Calculated properties

BiSeCl (space group Pnma); r2SCAN shifted to the HSE06 gap + spin-orbit coupling; computed absorption edge offset above Eg: 0.08 eV; photon energy at which the direct absorption coefficient reaches 10 μm⁻¹: 2.50 eV; direct contribution to the absorption coefficient at 589 nm: 2.8 per μm; photovoltaic efficiency limit of a 0.5 μm film from direct optical transitions: 23.3 %